Calculated properties

r²SCAN gives CaMg2Ge in P4/nmm, No. 129 a perceptual lightness L* of 80, an a* coordinate in CIELAB color space of -9, a color parameter b* of 0.00 and a CIELAB chroma C* of 9.
r²SCAN gives Ti2C in P-3m1, No. 164 a g(EF) of 0.58 per eV per atom.
GGA-PBEsol predicts that Ta2VMnCo2 in C2/m, No. 12 has a magnetic moment of 0.2 μB per atom.
r2SCAN shifted to the HSE06 gap gives LiAgPd2F8 in Cmmm a theoretical absorption edge offset above Eg of 0.09 eV, a direct-transition absorption onset at α = 10 × 10⁴ cm⁻¹ of 1.50 eV, an α_dir(589 nm) of 19 per μm and an ideal PCE at 0.5 μm absorber thickness (direct transitions only) of 29.7 %.
HSE gives HoSeF in Pnma, No. 62 an ε∞ of 4.58, a refractive index of 2.14, an optical anisotropy Δn of 0.183, an electronic zero-frequency reflectivity R(0) of 0.132 and an optical polarizability of 8.18 Å³ per formula unit.
PBE0 predicts that Re2Al in I4/mmm, No. 139 has a V/N of 14 Å^3/atom.
r²SCAN predicts that Y5ZrRh6 in Immm has an ωp of 4.30 eV, an rms band velocity at the Fermi level of 4.98 ×10⁵ m/s, an electrical resistivity times electron MFP of 14.8 ×10⁻¹⁶ Ω m², a minimum plasma frequency of 4.12 eV, a maximum plasma frequency of 4.40 eV and a ρ0λ along the best axis of 14.7 ×10⁻¹⁶ Ω m².
r2SCAN+rVV10 predicts that K2CuP in Cmcm, No. 63 has a highest phonon frequency ω_max of 375 cm^-1, a highest LO phonon frequency at Γ of 375 cm^-1, an average phonon frequency of 146 cm^-1, a Debye temperature from the first moment of the phonon density of states of 280 K, a largest phonon band gap of 49 cm^-1 and a zero-point vibrational energy (ZPVE) of 27.2 meV/atom.